[PBEsol+DMFT] tetragonal YFe2GeP (I4mm), uniaxial ε_[110] = +2.4%, ε⊥ = 0: electronic heat capacity coefficient γ = 7.820 mJ/(mol K²)
[PBEsol+DMFT] tetragonal RuCu3Al5 (I-4m2), uniaxially strained by +1.2% along [100]: electronic heat capacity coefficient γ = 12.411 mJ/(mol K²)
[PBEsol+DMFT] orthorhombic MnFe3Co2Ni2 (Amm2), under an applied pressure of 10 GPa: electronic heat capacity coefficient γ = 117.12 mJ/(mol K²)
[r²SCAN+rVV10] glassy Al-La-O (cation ratio Al:La = 62:38) (remark: a learned potential made the glass): vibrational entropy at 300 K = 2.24 k_B per atom, zero-point energy = 75.4 meV/atom